First-principles data

C15H19ClN2OS in P-1, no. 2
functional: r²SCAN+rVV10
unit cell volume: 741.8 Å³
number of formula units Z: 2

Na2SrNiF6 in P2_1/c, no. 14
functional: r2SCAN meta-GGA
unit cell volume (20 atoms): 271.2 Å³

LiAlTi2O6 in P4/mmm
functional: SevenNet-0 (machine-learned potential)
conventional cell volume: 111.6 Å³
number of atoms in the cell: 10

CaMgSe2 in R-3m, no. 166
functional: r²SCANh
volume of the conventional unit cell (hexagonal axes, 12 atoms): 277.4 Å³
volume per atom: 23.12 Å³